Formula; Space group; Method; Result
magnesium manganese titanium sulfide (MgMnTiS4); Imma, #74; r2SCAN meta-GGA; "C44 37.9 GPa; C55 36.7 GPa; C66 10.1 GPa"
Zr2ON2; P1, #1; r2SCAN meta-GGA; "C11 352 GPa; C12 145 GPa; C13 141 GPa; C22 344 GPa; C23 146 GPa; C33 344 GPa"
double perovskite Ca3ReO6; -; r2SCAN meta-GGA; "C11 206 GPa; C12 106 GPa; C13 78.7 GPa; C22 236 GPa; C23 75.0 GPa; C33 204 GPa"
Sr3B6O11F2; P21, #4; r2SCAN meta-GGA; C46 14.4 GPa
Sr2Pd3O8; C2/m; r2SCAN meta-GGA; "C11 166 GPa; C12 77.0 GPa; C13 90.9 GPa; C22 193 GPa; C23 102 GPa; C33 197 GPa"
LaTaON2; Pmc21; r2SCAN meta-GGA; "C44 69.7 GPa; C55 123 GPa; C66 130 GPa"
nickel iron tantalum oxide (NiFeTa4O12); Cmmm, #65; r²SCAN+U; "C44 87.8 GPa; C55 81.0 GPa; C66 46.5 GPa"
Co-Ga compound Co13Ga3; Amm2, #38; r2SCAN meta-GGA; "C11 246 GPa; C12 165 GPa; C13 144 GPa; C22 225 GPa; C23 172 GPa; C33 236 GPa"
Sr-Rh compound Sr3Rh2; Cmmm, #65; r2SCAN meta-GGA; "C44 20.8 GPa; C55 14.8 GPa; C66 17.3 GPa"
calcium zinc silicide (CaZn6Si2); P4/mmm, #123; r2SCAN meta-GGA; "C11 161 GPa; C12 26.8 GPa; C13 51.4 GPa; C33 148 GPa; C44 14.9 GPa; C66 19.6 GPa"
manganite (manganese oxyhydroxide); -; r²SCAN+U; C46 -12.4 GPa
Ca3SiO4Cl2; P21/c, #14; r2SCAN meta-GGA; "C11 82.7 GPa; C12 16.6 GPa; C13 37.0 GPa; C22 68.2 GPa; C23 18.6 GPa; C33 129 GPa"
Ca-Ga-Al compound Ca2Ga3Al; Cm, #8; r2SCAN meta-GGA; "C44 43.9 GPa; C55 30.1 GPa; C66 45.0 GPa; C15 2.0 GPa; C25 10.2 GPa; C35 -4.0 GPa"
TaNi2B2; I4/mmm; r2SCAN meta-GGA; "C11 487 GPa; C12 221 GPa; C13 180 GPa; C33 548 GPa; C44 195 GPa; C66 234 GPa"
titanium rhodium phosphide (TiRhP); Pnma, #62; r2SCAN meta-GGA; "C11 324 GPa; C12 165 GPa; C13 143 GPa; C22 337 GPa; C23 162 GPa; C33 402 GPa"
barium stannate; P21/c, #14; r2SCAN meta-GGA; C46 -12.9 GPa
Ag2Hf3OF12; R-3m, #166; r2SCAN meta-GGA; "C11 200 GPa; C12 88.7 GPa; C13 45.1 GPa; C33 88.6 GPa; C44 26.5 GPa; C14 -2.9 GPa"
Cr-Pt compound CrPt5; Cmmm, #65; r2SCAN meta-GGA; "C44 78.8 GPa; C55 101 GPa; C66 100 GPa"
Ni3PtO2(BO3)2; C2/m, #12; r²SCAN+U; "C11 311 GPa; C12 99.4 GPa; C13 122 GPa; C22 279 GPa; C23 122 GPa; C33 356 GPa"
Co-Pd compound Co3Pd; P63/mmc, #194; r2SCAN meta-GGA; "C11 296 GPa; C12 174 GPa; C13 129 GPa; C33 388 GPa; C44 80.9 GPa"
Sc-Mn-Cu compound Sc6MnCu5; Immm, #71; r2SCAN meta-GGA; "C44 42.1 GPa; C55 30.7 GPa; C66 52.6 GPa"
calcium magnesium germanide (CaMg4Ge2); P42/mnm, #136; r2SCAN meta-GGA; "C11 94.6 GPa; C12 24.6 GPa; C13 26.7 GPa; C33 110 GPa; C44 34.5 GPa; C66 26.0 GPa"
Nb-Ga compound NbGa; Cmcm, #63; r2SCAN meta-GGA; "C44 52.9 GPa; C55 163 GPa; C66 61.5 GPa"
CaMnOSe; Cmc21, #36; r²SCAN and HSE06; "C11 111 GPa; C12 54.1 GPa; C13 32.9 GPa; C22 94.2 GPa; C23 40.5 GPa; C33 128 GPa"
Ca-Zr-Rh compound CaZrRh; P4/nmm, #129; r2SCAN meta-GGA; "C11 112 GPa; C12 58.0 GPa; C13 48.7 GPa; C33 70.1 GPa; C44 8.6 GPa; C66 37.2 GPa"
strontium germanate; P21/c, #14; r2SCAN meta-GGA; "C44 29.5 GPa; C55 14.3 GPa; C66 41.3 GPa; C15 12.8 GPa; C25 10.1 GPa; C35 15.9 GPa"
platinum silver germanide (Pt2AgGe4); C2/m, #12; r2SCAN meta-GGA; "C44 11.6 GPa; C55 12.8 GPa; C66 18.0 GPa; C15 6.4 GPa; C25 -4.2 GPa; C35 -0.3 GPa"
thallium pentaphosphide; Pmc21, #26; r2SCAN meta-GGA; "C11 137 GPa; C12 5.7 GPa; C13 4.9 GPa; C22 25.7 GPa; C23 9.5 GPa; C33 48.2 GPa"
Ag-Au compound Ag5Au; Cmmm, #65; r2SCAN meta-GGA; "C44 45.4 GPa; C55 44.5 GPa; C66 41.5 GPa"
Y6GeTe3S2; C2/m, #12; r²SCAN+rVV10; C46 23.7 GPa
La6SiP2Se3; C2/m, #12; r²SCAN+rVV10; "C44 72.5 GPa; C55 35.2 GPa; C66 30.6 GPa; C15 20.0 GPa; C25 -10.3 GPa; C35 -7.8 GPa"
Sc-Ni-Ga compound Sc5NiGa4; P4/mmm, #123; r2SCAN meta-GGA; "C11 124 GPa; C12 66.3 GPa; C13 82.2 GPa; C33 99.9 GPa; C44 66.6 GPa; C66 73.8 GPa"